DFT results

Tl$_{2}$Pd$_{2}$O$_{7}$ (No. 227) | r2SCAN | calculated energy gap 1.54 eV
Bi$_{2}$O$_{3}$ (bismuth trioxide) (No. 114) | HSE06 | calculated smallest direct band-gap energy E$_{g}$,dir 2.54 eV [measured: band gap = 2.58 eV (β, tetragonal)]
C$_{6}$H$_{10}$F$_{6}$N$_{2}$Si (No. 13) | rVV10 | effective mass of electrons 2.53 m0
Ba$_{3}$Ta$_{2}$Se$_{9}$ (No. 14) | r2SCAN+D4 | formation energy -1.51 eV per atom
NaLiNb$_{2}$Se$_{4}$ (No. 164) | PBEsol | Debye temperature Θ$_{D}$ from the average sound velocity 349.3 K
Y3InO4Br2 (P4/mmm) | r2SCAN | D$_{calc}$ 5.05 g/cm^3 | energy relative to the most stable decomposition products 124 meV atom⁻¹ | atomisation energy per atom 5.82 eV per atom
GaAl$_{2}$As$_{3}$ (No. 9) | r2SCAN | average Bader charge of Ga 0.78 e | average Bader charge of Al 2.08 e | average Bader charge of As -1.65 e
NbCoZn (No. 189) | r2SCAN | ρλ along the worst axis 33.3 ×10⁻¹⁶ Ω m² | spin polarization of the current -13 %